DFT results

calcite calcium carbonate by r²SCAN -> average Bader volume of Ca 12.0 Å³, average Bader volume of C 3.2 Å³, average Bader volume of O 15.4 Å³
SrCu₂Si (R-3m, #166) by r²SCAN -> magnitude of the Cu quadrupole coupling constant 37.1 MHz, highest NQR transition frequency for Cu 18.6 MHz, Vzz at the Si nucleus 2.19 ×10²¹ V/m², ηQ(Si) 0.00
BaCu2F8 (C2), holes by HSE06 + spin-orbit coupling (remark: The holes are so heavy that they may hop rather than move in bands, which the calculation assumes) -> Seebeck coefficient α for a doping density of 1e+18/cm³ at 600 K 787 μV/K, Seebeck coefficient α for a doping density of 1e+19/cm³ at 600 K 589 μV/K, Seebeck coefficient α for a doping density of 1e+20/cm³ at 600 K 390 μV/K, Seebeck coefficient α for a doping density of 1e+21/cm³ at 600 K 191 μV/K
GeSi₄C₅ (R3m, #160) by r²SCAN -> E_f -0.21 eV per atom